Task: estimate the DFT (r2SCAN) result for Pt14CuGe in Cmmm, no. 65.
Answer: formation energy -0.08 eV atom⁻¹

Task: estimate the DFT (r2SCAN) result for a Bi dopant on a Sb site in RbKNaSb in P-3m1, no. 164 (substituted fraction x = 1/8).
Answer: substitution energy E_sub 0.22 eV

Task: estimate the r2SCAN+rVV10 result for Rb4CuAuP2 in C2/m, no. 12.
Answer: formation energy -0.48 eV atom⁻¹

Q: What does evGW0@r2SCAN give for KLiO in Cmce, no. 64?
A: The calculated E_gap is 5.06 eV.

Q: What does r2SCAN+rVV10 with HSE06 band edges give for N on Te's site in Cu2Al2Te3Se in C2 (site 4c at 0.25 0.74 0.76, in the growth that favours it most)?
A: The formation energy ΔE_f with the Fermi level at the center of the bandgap is 2.09 eV.

Task: estimate the r2SCAN+U result for NbVSiO5 in C2/c, no. 15.
Answer: formation energy -2.76 eV atom⁻¹

Q: What does DFT (r2SCAN) give for BaGa4O7 in P63/m, no. 176 (600 K)?
A: The κ_L,a is 3.0 W/(m K), the κ_lat (b axis) is 3.0 W/(m K) and the κ_L,c is 3.0 W/(m K).

Task: estimate the SevenNet-0 (machine-learned potential) result for TaRh2B4 in Immm, no. 71 (remark: doubtful: it relaxed to a cell whose proportions differ from the given one's by over 8%).
Answer: lowest zone-center optical phonon frequency (negative if imaginary) -165.3 cm⁻¹